According to r²SCAN, VWNi2 (P2_1/m, no. 11) has a volume of 12.4 Å³/atom.